Computed values

| Formula | Symmetry | System | Method | Remark | Result |
|---|---|---|---|---|---|
| Cu2HfSeS2 | P21/m | - | r²SCAN | - | enthalpy of formation -0.97 eV/atom |
| Fe2RuGe | F-43m | - | r²SCAN | - | saturation magnetic polarisation Js 1.25 T; spin polarisation P(EF) -42 % |
| SrCoMnN2 | C2/m | - | r²SCAN | - | calculated E_gap 0.56 eV |
| Sc3Zn4Ga2 | C2/m | - | r²SCAN | - | C46 -5.1 GPa |
| NiIrAu | P4/nmm | - | r²SCAN | - | Bader volume averaged over Ni sites 10.2 Å³; Bader volume averaged over Ir sites 15.0 Å³; Bader volume averaged over Au sites 17.2 Å³ |
| In3AsSe3 | Cm | (20-1) surface, ending in Se over In and, on the other side, ending in In over As | r²SCAN+rVV10 | - | γ_avg 0.57 J/m2; mean direction-averaged surface stress (tensile positive) 0.3 N/m |
| La4Pd12Au | Im-3m | - | r²SCAN | - | electronic DOS at the Fermi energy 0.25 per eV per atom |
| RbTl2CdCl5 | Immm | - | r²SCAN | - | r2SCAN Eg w/o SOC 3.53 eV |
| ordered PtS0.75Se1.25 | - | Bi substituting for Pt (site 4 of 4) in a sheet, doped with 8.33% bismuth | HISS | doubtful | calculated largest spacing between adjacent energy levels near the Fermi level 0.845 eV |
| Sr2HfO4 | Pbam | - | r²SCAN | - | cell volume per atom 14.8 Å^3/atom |
| ordered In0.2Ga0.4Al0.4As | I-4m2 | uniaxial strain ∥ [110]: +3%, transverse dimensions constant | GGA-PBEsol | - | frequency of the lowest Γ-point optical mode (negative values denote imaginary frequencies) 50.43 cm⁻¹ |
| film of tetragonal IrO2 (100) on orthorhombic Y3TaO7 (100) | - | - | r²SCAN+rVV10 | this method failed a lab check: work of separation | work of separation 1.29 J/m2 |
| LiSrC3O3N3 | C2/c | - | r²SCAN | - | Li RMS displacement per axis at 0 K 0.082 Å; Sr RMS displacement per axis at 0 K 0.043 Å; C RMS displacement per axis at 0 K 0.052 Å; O RMS displacement per axis at 0 K 0.062 Å; N RMS displacement per axis at 0 K 0.058 Å |
| ordered LiBa0.5Ca0.5P | P-3m1 | T = 300 K | r²SCAN | - | cutoff frequency for 50% of the phonon heat transport in 100 nm grains 59 cm⁻¹; cutoff frequency for 90% of the phonon heat transport in 100 nm grains 216 cm⁻¹ |
| Ba6IrPdAu2 | R3 | - | r²SCAN | - | Ba 5d partial density of states at the Fermi level per eV per Ba atom 0.69; Ir 5d partial density of states at the Fermi level per eV per Ir atom 0.19; Pd 4d partial density of states at the Fermi level per eV per Pd atom 0.065; Au 5d partial density of states at the Fermi level per eV per Au atom 0.024 |
| hexagonal boron nitride | - | C substituting for N neighboring Mg substituting for B | HSE | C_N–Mg_B(-1) has rearranged away from the named sites | net magnetic moment of the defect with charge -1 1 μ_B |